DFT results

[HSE06+D3] La2S3 (Pnma): net moment per formula unit = 0.00 μB
[r2SCAN+U] monoclinic K₂MnCl₄F₂ (C2/m): net moment per formula unit = 0.00 μB
[DFT (r2SCAN)] tetragonal Sc₃Te (P4/mmm): net moment per formula unit = 0.03 μB
[DFT (r2SCAN)] B2 MnZn (Pm3̄m): net moment per formula unit = 0.00 μB
[DFT-PBE] cubic Na3PSe4 (I-43m): net moment per formula unit = 0.00 μB
[DFT-PBE] orthorhombic LiSiON (Pca2₁): net moment per formula unit = 0.00 μB
[DFT (r2SCAN)] cubic LiMnPd₂ (Fm3̄m) (remark: the magnetic order is undecided): net moment per formula unit = 4.65 μB
[DFT (r2SCAN)] Li4NbO4 (I4/m): net moment per formula unit = 0.00 μB